Computed values

Task: estimate the DFT (r2SCAN) result for Ca8O7(O2) in Immm (no spin).
Answer: calculated E_g (direct) 4.15 eV

Task: estimate the DFT (r2SCAN) result for TiRhAs in P-62m.
Answer: 3d-projected electron count per Ti site in the occupied bands 2.9, occupied Ti 3d band center relative to the Fermi level -2.18 eV, 4d-projected electron count per Rh site in the occupied bands 8.3, occupied Rh 4d band center relative to the Fermi level -3.13 eV, 4s-projected electron count per As site in the occupied bands 1.5 and occupied As 4s band center relative to the Fermi level -12.65 eV

Task: estimate the DD-r2SCANH result for cubic CaSiO3 perovskite in Pm-3m, cubic.
Answer: calculated smallest direct gap 8.424 eV

Q: What does r2SCAN+rVV10 give for C5H4N2O7U in P21/c?
A: The N_v at 300 K is 5.1e+20 cm⁻³ and the energy separation ΔE to the next valence band is 0.00 eV.

Q: What does SOGGA give for BiTeF in P63mc (+2% biaxial strain in the (0001) plane)?
A: The mean clamped-ion dielectric constant is 9.465 and the zero-frequency electronic refractive index (directional average) is 3.077.

Q: What does DFT (r2SCAN) give for Ir2YSi2 in I4/mmm, tetragonal?
A: The elastic shear modulus is 115 GPa and the Young's modulus is 287 GPa.

Q: What does DFT (r2SCAN) give for Nb8Ti in I4/mmm (-2.4% biaxial strain in the (100) plane)?
A: The calculated band gap is 0.00 eV.

Task: estimate the DFT-PBEsol result for In3Ni2ZnMg3 in P-62m, hexagonal.
Answer: lowest zone-center optical phonon frequency (negative if imaginary) 74.50 cm-1

Task: estimate the hybrid DFT (HSE06) result for WMoNaCs3O8 in P3m1, trigonal (-1% biaxial strain in the (0001) plane).
Answer: calculated smallest direct gap 6.238 eV

Q: What does DFT (r2SCAN) give for C_N in η-Ti3N2 (1 in 14)?
A: The a-axis length is 3.004 Å, the length of lattice vector c is 21.51 Å, the mean dopant–neighbour distance over the 6 closest atoms is 2.110 Å and the ΔV/V (per-atom volumes) is 0.505 %.

Q: What does r2SCAN+rVV10 shifted to the HSE06 gap give for NaAg2AcCl6 in R3?
A: The direct absorption onset at α = 1 μm⁻¹ is 5.22 eV, the calculated absorption onset energy minus bandgap is 1.25 eV, the direct absorption onset at α = 10 μm⁻¹ is 5.62 eV, the direct optical absorption coefficient α at λ = 589 nm is 0.00 per μm and the ideal solar cell efficiency η (thickness L = 0.5 μm, direct absorption) is 0.0 %.

Task: estimate the r2SCAN+U result for V2Ni2BaO8 in R-3, rhombohedral.
Answer: magnetic moment 0.00 μ_B/atom

Q: What does r2SCAN+rVV10 give for a KMgF3(100) (Pm-3m)/SrTiO3(100) (Pm-3m) stack, coincidence cell 3?
A: The work of separation is 0.768 J/m2, the shortest interatomic distance across the interface is 2.15 Å and the interface dipole is -0.126 eV.

Q: What does DFT (r2SCAN) give for IrGa2BiO8 in Cmmm, orthorhombic?
A: The electron effective mass along a is 1.3 m_e, the conduction-band effective mass along b is 16 m_e and the electron m* (∥ c) is 28 m_e.

Q: What does DFT (r2SCAN) give for FeSrBa2N3 in P21/m, monoclinic?
A: The crystallographic density D_x is 5.10 g/cm³, the energy relative to competing phases is 13 meV/atom and the atomisation energy per atom is 4.31 eV atom⁻¹.

Task: estimate the DFT (r2SCAN) result for a (10-14)-oriented FeTi2P3O12 surface in R-3c, rhombohedral (outermost layer O, subsurface TiO).
Answer: work function Φ 4.60 eV

Q: What does r2SCAN+rVV10 give for HgBaI4 in I41/amd, tetragonal?
A: The I NQCC (absolute value) is 717 MHz and the position of the highest-frequency peak in the iodine NQR spectrum is 209 MHz.

Q: What does DFT (r2SCAN) give for PdPbF4 in I4/mcm, tetragonal?
A: The band gap pressure coefficient is -22.5 meV/GPa, the calculated volumetric deformation potential of the energy gap is 1.69 eV, the calculated derivative of the smallest direct gap with respect to ln V is -0.58 eV and the bulk modulus is 75.0 GPa.

Q: What does hybrid DFT (HSE06) give for Rh2Te2IBr in Cm?
A: The calculated band gap of the monolayer is 1.91 eV.

Q: What does r2SCAN+U give for Ba2CaCoV2F14 in C2/c?
A: The magnetic moment is 0.00 μ_B/atom.

Task: estimate the r2SCAN+rVV10 result for an Ir(100) (Fm-3m)/LiOH(001) (P4/nmm) stack (remark: this method failed a lab check: work of separation).
Answer: work of separation 0.566 J/m2

Q: What does HSE06+SOC give for hole-type charge carriers in half-Heusler NiZrGe?
A: The thermopower S with 1e+18 carriers/cm³ at 300 K is 597 μV/K, the thermopower S with 1e+19 carriers/cm³ at 300 K is 399 μV/K, the thermopower S with 1e+20 carriers/cm³ at 300 K is 207 μV/K and the thermopower S with 1e+21 carriers/cm³ at 300 K is 60 μV/K.

Task: estimate the HISS result for CsCl-type RuV (+3% uniaxial strain along [111]).
Answer: DOS within ~0.2 eV of E_F 0.911 states/eV per atom, mean Fermi velocity ⟨v_F⟩ 4.943 10⁵ m/s, total energy per atom referenced to zero strain -8.513 meV/atom and applied uniaxial stress (σ > 0 for tension) 0.654 GPa

Q: What does r2SCAN+rVV10 give for Mo2W2S5Te3 in P3m1, trigonal?
A: The a-axis length is 3.300 Å and the length of lattice vector c is 26.14 Å.